{"compound": "Ba2Sc2Si2O", "space_group": "I4/mmm", "method": "DFT (PBEsol)", "unit cell volume [Å³]": 330.7, "number of atoms in the cell": 14, "volume per atom [Å³]": 23.62}